Calculated properties

According to r2SCAN, orthorhombic MnAlSi in Pnma, no. 62 has an effective mass of holes in the a direction of 0.87 m_e and a hole effective mass along the b axis of 0.89 m_e.
At the r2SCAN level, trigonal Ti<sub>6</sub>Mn<sub>6</sub>Fe<sub>3</sub>Ga<sub>2</sub>Si in P-3m1, no. 164 shows a calculated density of 6.33 g cm⁻³, an E<sub>coh</sub> of 4.28 eV per atom and a D(E<sub>F</sub>) of 0.67 per eV per atom.
According to r2SCAN+rVV10, InSbSe4 in P2/m has a total DOS at the Fermi energy calculated with SOC of 0.11 per eV per atom.
At the r2SCAN level, monoclinic RuBiAs in P2<sub>1</sub>/c, no. 14 shows a G of 42.2 GPa, a Young modulus of 112 GPa, a Poisson coefficient of 0.33, a calculated density of 10 g cm⁻³, an incompressibility K of 110 GPa and an A<sub>U</sub> of 0.98.
According to r2SCAN, tetragonal ScPdPtAu in I-4m2, no. 119 has a mean atomic volume of 16.5 Å3/atom.
According to r2SCAN, orthorhombic SrMgAg<sub>2</sub>Ga in Imm2, no. 44 has an interband ε<sub>2</sub> at 3 eV of 4.9 and an interband ε<sub>2</sub> at 5 eV of 4.0.
According to r2SCAN, triclinic La<sub>6</sub>RhGe<sub>2</sub>S<sub>14</sub> in P1, no. 1 has a saturation magnetic polarisation J<sub>s</sub> of 0.021 T.
According to r2SCAN, monoclinic CaGeSe<sub>2</sub> in Pm, no. 6 has a refractive index for light polarized at θ = 6° from z and φ = 180° from x of 2.972, a refractive index for light polarized at θ = 84° from z and φ = 0° from x of 3.211 and a refractive index for light polarized along the b axis of 3.629.
According to r2SCAN+rVV10, rhombohedral CaMg<sub>3</sub>Bi<sub>3</sub> in R-3, no. 148 has an optical dielectric constant (real part, 633 nm) of 6.5 and an imaginary permittivity ε″ at 633 nm of 1.4.
At the r2SCAN level, tetragonal Pt<sub>2</sub>CuAl in P4/mmm, no. 123 shows an electron–phonon coupling constant λ of 0.17, a Σλ_ν/λ for the three lowest phonon branches (ν = 1–3) of 61 %, a SC transition temperature (Tc) of 0.00 K, an anisotropic superconducting transition temperature of 0.00 K, an electronic specific heat coefficient γ including electron-phonon enhancement of 2.0 mJ/(K² mol of formula units) and a Fermi-level density of states g(E<sub>F</sub>) summed over spin of 0.18 per eV per atom.
At the LDA level, rhombohedral BiScSeTe<sub>2</sub> in R-3m, no. 166 shows a mean atomic volume of 28.9 Å3/atom.
According to HSE06, rhombohedral Bi<sub>25</sub>FeO<sub>39</sub> in R3, no. 146 has a highest Fe on-site moment magnitude within atom-centered spheres of 3.80 μ_B and a highest O on-site moment magnitude within atom-centered spheres of 0.17 μ_B.
At the r2SCAN+rVV10 with HSE06 band edges level, the H<sub>i</sub> defect in rhombohedral CdGaSbS in R3m, no. 160 (at the defect's most favorable μ limit) shows an E<sub>f</sub>(q = +1, E<sub>F</sub> = E<sub>VBM</sub>) of 1.44 eV and an E<sub>f</sub>(q = -1, E<sub>F</sub> = E<sub>VBM</sub>) of 2.59 eV.
According to GW (G0W0@r2SCAN), Cd3BeS4 in I-42m has a calculated bandgap of 3.05 eV.
According to r2SCAN, Hf6BSb2 in P-62m has a reflection dip wavelength λ<sub>dip</sub> of 390 nm and a dip reflectance of 38 %.
According to r2SCAN, hexagonal Hf<sub>6</sub>GeBi<sub>2</sub> in P-62m, no. 189 has an unscreened free-electron (Drude) plasma energy of 1.91 eV, a first (lowest) plasmon energy of 17.51 eV, a solar absorptance α<sub>s</sub> (opaque) of 45 %, a daylight transmittance of a 10 nm film of 18 %, a width of the energy range where the principal components of Re ε differ in sign of 0.00 eV and a mean imaginary dielectric constant ε₂ due to interband transitions at wavelengths of 800 to 2500 nm of 32.
At the MACE-MPA-0 (machine-learned potential) level, TaWFe2Co8 in P-4m2 shows a softest optical mode frequency at q = 0 (negative if unstable) of 52.08 cm^-1.
According to HSE06 + SOC, Zn0.4375Cd0.3125Mg0.25S0.125Te0.875/AlSb on GaSb(110) has a VBO (Zn<sub>0.4375</sub>Cd<sub>0.3125</sub>Mg<sub>0.25</sub>S<sub>0.125</sub>Te<sub>0.875</sub> − AlSb) of -0.683 eV, a calculated energy gap of Zn<sub>0.4375</sub>Cd<sub>0.3125</sub>Mg<sub>0.25</sub>S<sub>0.125</sub>Te<sub>0.875</sub> of 1.863 eV and a calculated energy gap of AlSb of 1.433 eV.
At the r2SCAN+U level, monoclinic CaGe<sub>2</sub>VO<sub>7</sub> in C2, no. 5 shows an energy above the convex hull of 63 meV atom⁻¹ and a calculated density of 4.33 g cm⁻³.
At the r2SCAN+rVV10 level, MnSbSe4 in C2/m (at 600 K) (remark: metallic, and in good metals electrons carry most of the heat; the lattice part leaves out scattering by electrons, so may be too high) shows a κ<sub>L</sub> of 3.4 W/(m K), an isotopically pure κ<sub>ph</sub> of 3.4 W/(m K), a lattice contribution to the thermal conductivity with 100 nm grains of 2.6 W/(m K), a lattice thermal diffusivity α<sub>L</sub> of 2.0 mm²/s, a C<sub>V</sub>/V of 1.71 MJ/(m³ K) and a heat-capacity-weighted anharmonic phonon linewidth as a percentage of frequency of 2.4.
At the r2SCAN level, tetragonal Tl<sub>4</sub>NpO<sub>5</sub> in I4/m, no. 87 shows a conduction-band effective mass of 3.80 m_e.
According to HSE06, tetragonal LaPdZnGa<sub>2</sub> in I-4m2, no. 119 has a softest optical mode frequency at q = 0 (negative if unstable) of 36.85 cm^-1.
At the r2SCAN level, orthorhombic SrScAsO in Pmc2<sub>1</sub>, no. 26 shows a ΔE(VB1–VB2) of 0.16 eV.
At the r2SCAN with HSE06 band edges level, the Si<sub>i</sub> defect in trigonal Mg<sub>2</sub>SiO<sub>4</sub> (magnesium orthosilicate) in P-3m1, no. 164 (remark: further charges may be stable) shows a number of singly occupied orbitals in the +4 charge state of 0.00, a number of singly occupied orbitals in the +2 charge state of 0.00, a number of singly occupied orbitals in the +1 charge state of 1 and a number of singly occupied orbitals in the 0 charge state of 0.00.